At the r²SCAN linear response, mean field level, YFe3Co2 in Cmmm, no. 65 (transition: Curie) shows a mean-field TC from linear-response exchange parameters of 2399 K. At the r²SCAN linear response level, NiCoO2 in R-3m, no. 166 (transition: Curie) shows a mean-field TC from linear-response exchange parameters of 552 K, a θCW (linear response) of -230 K, a linear-response magnon bandwidth W of 148 meV and a spin stiffness D from linear-response theory of 1551 meV Å². At the r²SCAN linear response level, Li4Cr3MoO8 in R-3m, no. 166 (transition: Curie) shows a mean-field TC from linear-response exchange parameters of 616 K, a linear-response magnon bandwidth W of 223 meV and a spin stiffness D from linear-response theory of 151 meV Å².